DFT results

When a missing O atom (v$_{O}$) in BaAl$_{2}$O(BO$_{3}$)$_{2}$ (R32, rhombohedral) (site 18f at 0.03 0.57 0.93) is calculated with r²SCAN with HSE06 band edges, the zero phonon line (electron capture at charge +2) is 3.62 eV, the relaxation energy (electron capture at charge +2) is 2.19 eV, the mean phonon energy (electron capture at charge +2) is 35 meV, the lower bound on the Huang Rhys factor (electron capture at charge +2) is 63.0, the classical barrier to nonradiative capture (electron capture at charge +2) is 0.23 eV and the emission peak if radiative (electron capture at charge +2) is 1.43 eV. We ran r²SCAN+D3(BJ) on C$_{6}$H$_{6}$S$_{6}$ (P2$_{1}$/c, monoclinic) (at 3 GPa) and found that its calculated smallest direct gap is 2.403 eV. We ran r2SCAN on Ba$_{4}$Zn$_{3}$ (R$\bar{3}$m, rhombohedral) and found that its mean Bader basin volume (Ba) is 36.0 Å³ and its mean Bader basin volume (Zn) is 42.8 Å³. When the (0 1 0) BiAlO$_{4}$ surface (Cmmm, orthorhombic) (terminated by O over BiAlO$_{2}$, from the bulk band edges) is calculated with r2SCAN, the surface ionization energy is 8.1 eV.